Y2MoO5 [Pnma] | r²SCAN+U | effective mass of electrons 2.10 m0
C18H10Cl2N2 [P21/c] | MVS (remark: doubtful) | effective mass of electrons 3.72 m0
Li2CrCl4 [C2/c] | r²SCAN+U | effective mass of electrons 2.50 m0
In3VO7 [Cmcm] | DFT (r2SCAN) | effective mass of electrons 1.50 m0
CsV(PO4)2 [C2/m] | DFT (r2SCAN) | effective mass of electrons 1.80 m0
Mg3In2S6 [R3] | r²SCAN+rVV10 | effective mass of electrons 0.29 m0
Ba2MgPoO6 [Fm-3m] | DFT (r2SCAN) | effective mass of electrons 0.30 m0
YAlV2O8 [I-4] | r²SCAN+D3(BJ)-ATM | effective mass of electrons 4.27 m0
K3HF2 [Immm] | DFT (PBEsol) | effective mass of electrons 1.04 m0
C8H7N9O8 [P-1] | r²SCAN+rVV10 | effective mass of electrons 12.00 m0
SnVO4 [I41md] | r²SCAN+U | effective mass of electrons 4.60 m0
Cs4BaCa3F12 [Im-3m] | DFT (r2SCAN) | effective mass of electrons 0.47 m0
C8H4O4Zn [P21/c] | r²SCAN+rVV10 | effective mass of electrons 6.40 m0
La2ZnTi3O10 [I-4m2] | DFT (r2SCAN) | effective mass of electrons 0.65 m0
Na2Pt(SeO3)2 [C2/m] | DFT (r2SCAN) | effective mass of electrons 1.40 m0
BaTaO2N [P4mm] | DFT (r2SCAN) | effective mass of electrons 0.53 m0
CF4 [Cmc21], at 3 GPa | HSE06+D3 | effective mass of electrons 0.64 m0
K3BP2 [C2/c] | r²SCAN+rVV10 | effective mass of electrons 0.69 m0
Sr3Al2O6 [I4/mmm], (100) biaxial strain, ε = -2.4% | DFT (PBEsol) | effective mass of electrons 0.58 m0
LiAl2S3I [Cm] | DFT (PBEsol) | effective mass of electrons 0.50 m0
Ge7Si9 [P1] | DFT (r2SCAN) | effective mass of electrons 0.28 m0
LiLa2TaO6 [P21/c], at 6 GPa | vdW-DF-C09 | effective mass of electrons 1.92 m0
GaAlBSb3 [Imm2] | MN15-L (remark: doubtful: the gap is so narrow that the bands may be inverted) | effective mass of electrons 0.14 m0
double perovskite Ba2DyTaO6 [Fm-3m] | DFT (r2SCAN) | effective mass of electrons 0.65 m0